Simulation summary

Formula & Space group & System & Method & Remark & Result & lab value \\
\hline
La$_4$AgAl & #123 & neutral antisite silver on the lanthanum sublattice (Ag$_{\mathrm{La}}$) (next to 4 Ag, 1 Al and 9 La), 24-atom supercell, elemental reference states & r2SCAN & - & energy of formation -0.30 eV & - \\
FeCu$_3$Al$_6$ & #156 & - & r2SCAN & - & worst-axis resistivity scaling figure of merit ρ$_0$ × λ 67.2 ×10⁻¹⁶ Ω m² & - \\
Sn$_2$Sb$_2$Se$_5$ & #164 & - & r2SCAN+rVV10 & - & hull distance 30 meV per atom; energy of cohesion 3.24 eV/atom; volumetric mass density 5.98 g cm⁻³; formation energy with SOC -0.333 eV/atom & Sn2Sb2Se5 (phase not stated): formation enthalpy -338.6 kJ/mol (298 K, EMF) \\
non-crystalline Ge$_8$Sb$_{28}$Te$_{64}$ (at.%) & - & - & r2SCAN+rVV10 & a learned potential made the glass & gravimetric density 5.775 g cm⁻³; Young's modulus (Y) 21.865 GPa; mean number of nearest neighbours 2.676; average bond length 2.853 angstrom; formation energy E$_f$ 0.014 eV/atom & - \\
protactinium(V) chloride (PaCl$_5$) & #15 & valence-band holes & r2SCAN + SOC & - & thermoelectric power (TEP) at 300 K with doping of 1e+18 per cubic centimetre 629 μV/K; thermoelectric power (TEP) at 300 K with doping of 1e+19 per cubic centimetre 431 μV/K; thermoelectric power (TEP) at 300 K with doping of 1e+20 per cubic centimetre 241 μV/K & - \\
Y$_2$MgCoO$_6$ & #148 & - & r2SCAN+U & - & volumetric mass density 5.57 g cm⁻³ & - \\
strontium copper borate (SrCu$_2$(BO$_3$)$_2$) & #140 & - & r2SCAN+U & - & magnetic moment per atom 0.00 μB per atom & - \\
Rb$_3$Ho$_2$BiS$_6$ & #12 & - & r2SCAN+rVV10 shifted to the HSE06 gap & - & zero-frequency electronic refractive index 2.31; ε$_∞$ 5.33; n at 589 nm 2.44; long-wavelength birefringence 0.137; Δn at 589 nm 0.173; Abbe's number 14 & - \\
NbRh$_2$Cu(111) slab & #123 & top layer NbRh$_2$Cu, then NbRh$_2$Cu & r2SCAN & - & work function Φ 5.01 eV & - \\
CsBaVS$_4$ & #62 & temperature: 300 K & r2SCAN+rVV10 & - & lattice thermal conductivity along the a axis within a single 100 nm grain 0.41 W m-1 K-1; lattice thermal conductivity along the b axis within a single 100 nm grain 0.61 W m-1 K-1; phonon thermal conductivity in the c direction inside one 100 nm grain 0.47 W m-1 K-1 & - \\
Ca$_3$Ga$_2$N$_4$ & #12 & - & r2SCAN & - & K$_0$ 109 GPa & - \\
Re$_3$N & #187 & - & PET-MAD-S 1.6 (machine-learned potential) & without LO-TO splitting & highest-frequency Γ mode without LO–TO splitting 539 1/cm & - \\
manganous sulfate (MnSO$_4$) & #63 & -1.2% equibiaxial strain in (001) & optB86b-vdW & - & magnetic moment per atom 0.83 μB per atom & - \\
TiTaNbW & #35 & - & r2SCAN & - & size of the spin moment per titanium atom with spin-orbit interaction included 0.42 μB & - \\
SnS2 & R-3m & Nb on Sn's site, site 6c at 0 0 0.44 & DD-RSH-CAM & - & (+1/0) donor level above the valence band 1.24 eV; (+1/0) donor level below the conduction band 1.41 eV & - \\
In$_3$S$_4$ & #166 & - & r2SCAN & - & volumetric mass density 4.88 g cm⁻³; energy above the lowest-energy combination of other phases 57 meV per atom; energy of cohesion 3.40 eV/atom; electronic DOS g(E$_F$) 0.14 per eV per atom & - \\
VFeRhPd & P4mm & - & r2SCAN & - & magnetic moment per atom 0.00 μB per atom & - \\
Fm-3m Pt(110) deposited on Ia-3 Sc$_2$O$_3$(110) & - & - & r2SCAN+rVV10 & - & shortest distance across the interface 2.10 angstrom; potential step due to the interface dipole 2.01 eV & - \\
Tl$_2$In$_3$Br$_3$I$_2$ & #12 & - & PET-OMAD-S (machine-learned potential) & - & S-wave velocity of the polycrystalline material 0.962 km s⁻¹; Debye temperature (elastic) 96.91 K & - \\
NiMnFeSe$_3$ & #11 & - & r2SCAN+rVV10 & - & V/N 19.7 Å³ per atom & - \\
DB-TTF (C$_{14}$H$_8$S$_4$) & #2 & - & r2SCAN+rVV10 & - & average net Bader charge per C atom -0.10 e; average net Bader charge per H atom 0.07 e; average net Bader charge per S atom 0.23 e & - \\
BaCe(PO4)2 & C2 & - & r2SCAN & - & hole mass along an axis tilted 8° from [10−1] 3.1 m_e; hole effective mass along the b axis 3.4 m_e; hole mass along an axis tilted 13° from [101] 7.8 m_e & - \\
GdReB$_4$ & #55 & - & r2SCAN & - & smallest boron–boron separation d$_{min}$ 1.74 angstrom; nearest-neighbour bond length d(Re–B) 2.33 angstrom; nearest-neighbour bond length d(Gd–B) 2.68 angstrom & - \\
Co$_4$PtAl$_5$ & #123 & - & r2SCAN & - & Co 3d orbital occupancy per atom 8.1; E$_F$-referenced center of mass of the occupied Co 3d partial DOS -2.05 eV; Pt 5d orbital occupancy per atom 9.0; E$_F$-referenced center of mass of the occupied Pt 5d partial DOS -4.79 eV; Al 3p orbital occupancy per atom 2.3; E$_F$-referenced center of mass of the occupied Al 3p partial DOS -4.60 eV & - \\